chalcopyrite GaAgTe2 / LDA / conventional cell volume 466.7 Å³ / number of formula units Z 4